ZrCuSiP (#129), (1 1 2) facet
functional: r²SCAN
surface energy: 1.55 J/m2